First-principles data

Compound & Symmetry & System & Functional & Calculated direct band gap [eV] \\
\hline
half-Heusler GeIrTa & - & (110) in-plane biaxial strain of +1.6% & HSE06 hybrid DFT & 2.226 \\
Al$_4$BiInSb$_4$ & Cm, No. 8 & - & HSE06 hybrid DFT & 1.388 \\
Ag$_3$BiGa$_2$Se$_6$ & I$\bar{4}$, No. 82 & in the Ag$_3$InGa$_2$Se$_6$ lattice & HSE06 hybrid DFT & 1.843 \\
AlGaN$_4$Sc$_2$ & P4/mmm, No. 123 & - & HSE06 hybrid DFT & 1.944 \\